RbFe2SnBr8 in P1 by r²SCAN+U+rVV10 => nearest neighbours (Fe–Br) 2.34 Å, nearest neighbours (Sn–Br) 2.76 Å, nearest neighbours (Rb–Br) 3.42 Å
Sr3PbS4 in Pmmm by r²SCAN+rVV10 => nearest neighbours (Sr–S) 2.99 Å, nearest neighbours (Pb–S) 3.00 Å